crystal & space group & system & functional & result \\
\hline
WMo & No. 65 & (010) biaxial strain, ε∥ = +1.5%, ε⊥ = 0 & EAM (force field) & energy relative to the unstrained cell 14.60 meV/atom; mean in-plane stress, positive in tension 9.487 GPa \\
Al₂SeS & No. 160 & - & PET-OMAD-S+D3(BJ) (machine-learned potential) & lowest optical phonon at the zone centre (negative if imaginary) 70.54 cm⁻¹; mean lattice thermal conductivity at 300 K 14.10 W/(m K); lattice thermal conductivity across the c axis at 300 K 19.82 W/(m K); lattice thermal conductivity along the c axis at 300 K 2.654 W/(m K); mean lattice thermal conductivity at 300 K with a single isotope of each element 14.74 W/(m K) \\